First-principles data

## Ni3Au2Ga2 (R-3m)
BEEF-vdW results
unit cell volume (hexagonal axes, 21 atoms): 309.3 Å³

## AlSn₃C₃N (Pm)
HSE results
unit cell volume: 116.8 Å³
number of formula units Z: 1

## YNiPtSi₂ (P4/nmm)
r²SCAN results
unit cell volume (Z = 2): 161.0 Å³

## Sc₃GaO₆ (R3̄)
SevenNet-0 (machine-learned potential) results
unit cell volume (hexagonal axes): 687.1 Å³
number of atoms in the cell: 60

## Y₄N₂Br₅Cl (Cm)
r²SCAN results
unit cell volume: 617.9 Å³
number of formula units Z: 2

## TlFeO₂ (Ima2)
r2SCAN+U results
unit cell volume: 259.7 Å³
number of atoms in the cell: 16
volume per atom: 16.23 Å³

## SrCaHf₂O₆ (R3)
PBE0 results
unit cell volume (hexagonal axes): 401.7 Å³
number of atoms in the cell: 30

## Na4Ho3TmSe8 (R-3m)
r2SCAN+rVV10 results
unit cell volume (hexagonal axes): 1184 Å³
number of formula units Z: 3

## B8 barium monoxide
rigid-ion Morse (force field) results
unit cell volume (4 atoms): 83.54 Å³

## MnRhAs (P-62m)
r²SCAN results
unit cell volume: 135.1 Å³
number of formula units Z: 3

## LaZr₃₅ (P6̄m2)
GGA-PBEsol results
unit cell volume: 816.1 Å³
number of atoms in the cell: 36
volume per atom: 22.67 Å³

## K₂NiCoCl₆ (P2₁/c)
r2SCAN+U+rVV10 results
unit cell volume: 444.0 Å³
number of formula units Z: 2

## Ti₃MoSi₈ (C222)
optB86b-vdW results
unit cell volume: 333.7 Å³
number of atoms in the cell: 24

## LuPtSi (I4₁md)
r²SCAN results
unit cell volume: 230.3 Å³
number of atoms in the cell: 12
volume per atom: 19.19 Å³

## HfTiMn₄Rh₆ (C2/m)
GGA-PBE results
unit cell volume: 355.4 Å³
number of atoms in the cell: 24
volume per atom: 14.81 Å³

## Hf₄BP₃ (Pm3̄m)
GGA-PBEsol results
unit cell volume: 132.2 Å³
number of atoms in the cell: 8

## NbTaCo₃Ir (R3m)
r²SCAN results
remark: doubtful
unit cell volume (hexagonal axes, 18 atoms): 247.2 Å³
volume per atom: 13.73 Å³

## Zn₅S₃SeTe (Imm2)
PET-OMat-S+D3(BJ) (machine-learned potential) results
unit cell volume: 434.0 Å³
number of atoms in the cell: 20

## UO₂ (uranium(IV) oxide) (Cmc2₁)
r2SCAN+U results
unit cell volume (12 atoms): 166.0 Å³

## Lu₃Y₃Ni₂ (Pmc2₁)
r²SCAN results
unit cell volume (Z = 2): 402.9 Å³
volume per atom: 25.18 Å³

## NaLiCa₂Lu₂Si₂O₈F₄ (P2₁)
r²SCAN results
unit cell volume: 531.2 Å³
number of formula units Z: 2
volume per atom: 13.28 Å³

## Ga₄SbP₃ (P4̄3m)
GFN1-xTB (tight binding) results
unit cell volume: 191.3 Å³
number of atoms in the cell: 8
volume per atom: 23.91 Å³

## KAuI₂ (potassium diiodoaurate(I)) (C2/m)
MS-B86bl results
unit cell volume: 500.5 Å³
number of formula units Z: 2
volume per atom: 62.57 Å³

## Sc2Mg2Zr4Nb2Al9 (R-3m)
r²SCAN results
unit cell volume (hexagonal axes, 57 atoms): 1052 Å³